monoclinic KTeOF3 (P21) by r2SCAN => switching barrier upper bound 96.3 meV/atom, polar well depth upper bound 76.4 meV/atom, ideal switching field upper bound 58.0 MV/cm, non-polar reference's energy above the crystal 96.3 meV/atom
monoclinic Cd2Cs2Po2S (C2/m) by r²SCAN+rVV10 => mean Bader basin volume (Cs) 40.3 Å³, mean Bader basin volume (Cd) 23.8 Å³, mean Bader basin volume (Po) 53.0 Å³, mean Bader basin volume (S) 33.6 Å³
Pbam PbZrO3(001) on Cmcm BaZnOS(010) by r²SCAN+rVV10 => work of separation 0.753 J/m², shortest distance across 2.73 Å, interface dipole -0.874 eV
La2GeS (R-3m) by r²SCAN+rVV10 => mean Bader basin volume (La) 23.4 Å³, mean Bader basin volume (Ge) 35.5 Å³, mean Bader basin volume (S) 30.5 Å³
tetragonal Ni3RuV2 (P4/mmm) by r2SCAN => elastic constant C33 355.9 GPa, elastic constant C44 147.1 GPa, Poisson's ratio (Hill average) 0.310, longitudinal speed of sound in a polycrystal 6.548 km/s, transverse speed of sound in a polycrystal 3.437 km/s, elastic Debye temperature 503.0 K
rhombohedral Ag6TeO6 (R-3) by r2SCAN => mean longitudinal polar phonon 27 meV
trigonal Co3Fe2Si (P-3m1) by r2SCAN => bulk modulus 213 GPa
PdTe2/single-layer Bi2Se3 contact by r²SCAN+rVV10 => unrelaxed work of separation 0.324 J/m², spacing 3.05 Å, work function of the contact 4.79 eV, change of vacuum level on adding the sheet 0.0662 eV
amorphous SrTiO3, interstitial C by HSE06 (remark: this method failed its lab check; a learned potential made the glass) => standard deviation over sites of the transition level above valence band (+4/+3) 0.22 eV, standard deviation over sites of the transition level above valence band (+3/+2) 0.73 eV, standard deviation over sites of the transition level above valence band (+2/+1) 0.27 eV, standard deviation over sites of the transition level above valence band (+1/0) 0.36 eV, standard deviation over sites of the transition level above valence band (0/-1) 0.21 eV, standard deviation over sites of the transition level above valence band (-1/-2) 0.48 eV
orthorhombic LuTeCl (Pmmn) by r²SCAN+rVV10 => mean Bader basin volume (Lu) 14.9 Å³, mean Bader basin volume (Te) 43.3 Å³, mean Bader basin volume (Cl) 34.4 Å³
rhombohedral Hf2Al2Ti2C5 (R-3m), oxygen-for-carbon substitution (OC) (5-fold site), on 1 of 15 sublattice sites by GAM => density of states within about 0.4 eV of the Fermi level 0.329 states/eV per atom
triclinic C17H13FO2 (P-1) by r²SCAN+rVV10 => electrons per atom (filled shells, F 2p) 5.3, band centre from the valence band top (filled shells, F 2p) -6.58 eV